DFT results

crystal, symmetry, method, vibrational entropy at 50 K [J/(mol K)], vibrational entropy at 100 K [J/(mol K)], vibrational entropy at 200 K [J/(mol K)], vibrational entropy at 298 K [J/(mol K)], vibrational entropy at 600 K [J/(mol K)], vibrational entropy at 1000 K [J/(mol K)]
Cu3Nb2O8, #2, r²SCAN, 25, 78, 186, 276, 469, 627
Sr2AgF8, #71, r²SCAN, 26, 91, 214, 306, 484, 622
BaAgCrSe3, #11, r²SCAN, 37.2, 98.4, 186.6, 243.0, 345.6, 421.2
Ba2LaRuO6, #148, r²SCAN, 31, 90, 193, 271, 429, 553